First-principles data

At the HSE06 level, CsCu2I3 (No. 63) shows a theoretical band gap of 3.60 eV.
At the HSE06 level, CsS3Ta (No. 36) shows a theoretical band gap of 1.15 eV.
According to PBE, BC8N (R3m) has a theoretical band gap of 3.66 eV.
At the HSE06 level, Cs2HgTa2O7 (Imm2) shows a theoretical band gap of 2.41 eV.
According to GW (G0W0 from PBEsol), NaN3 (R-3m) (+3% uniaxial strain along [0001]) has a theoretical band gap of 7.56 eV.
At the HSE06 level, yttrium fluoride (No. 165) shows a theoretical band gap of 10.02 eV.
Experiment gives SiO2 (α-quartz, P3121) at ambient pressure a band gap of 8.9 eV. According to HSE06@PBE, beta-cristobalite silica (No. 122) (P = 2 GPa) has a theoretical band gap of 7.96 eV.
At the r2SCAN level, H4PtSr2 (No. 139) shows a theoretical band gap of 1.28 eV.